At the r2SCAN level, a neutral Sb vacancy in epsilon-Cu3Sb in Pmmn (Sb-rich) shows a change in total magnetic moment of 0.0 μB.
According to r2SCAN+U, a neutral V vacancy in BaV4O9 in P2/c (site 4g at 0.43 0.25 0.05, V-rich) has a change in total magnetic moment of 1 μB.
At the r2SCAN+U level, a neutral O vacancy in NiO in Fm-3m (O-rich) shows a change in total magnetic moment of 0.0 μB.
At the r2SCAN+U level, neutral Va_Ba in monoclinic BaV3O8 in P21/m (Ba-rich limit) shows a change in total magnetic moment of 0.0 μB.
At the r2SCAN+U level, a neutral Mo vacancy in AlMoO3 in P21/m (Mo-rich) shows a change in total magnetic moment of 4 μB.